Calculated properties

Rb$_{3}$Sc$_{3}$TeSe$_{5}$ (space group Cm, monoclinic) by DFT (r2SCAN) → average distance between Te and its 3 nearest neighbours 2.945 Å, average distance between Se and its 3 nearest neighbours 2.755 Å